DFT results

compound; space group; case; theory; remark; result
film of Sn(100) on HfO2(001) (baddeleyite type); -; -; r2SCAN+rVV10; this method failed a lab check: a work of adhesion's change between two substrates; "interface separation energy 0.68 J/m2; W_adh (upper limit 2 × metal surface energy) 0.68 J/m2; angle of contact 81 degrees"
Ba2Se4SnSr(001) surface; P2/m, no. 10; top layer half a plane of BaSn, then 2 Se; r2SCAN+rVV10; -; surface energy γ 0.58 J/m2
Co3Ga16Gd4; P4/mmm, no. 123; -; r2SCAN; -; E_form -0.50 eV atom⁻¹
ordered Ba0.5Ca1.5ZnNAs; Pm, no. 6; -; HSE06; -; average Ba-site bond length (2 nearest neighbors) 2.732 Å